Simulation summary

Pt6SiSb in P4/mmm, no. 123 by MACE-MPA-0 (machine-learned potential) => conventional cell volume 127.8 Å³, number of formula units Z 1, volume per atom 15.97 Å³
Rh4Pt2Al7 in R-3m, no. 166 by r2SCAN meta-GGA => conventional cell volume (hexagonal axes, 39 atoms) 555.4 Å³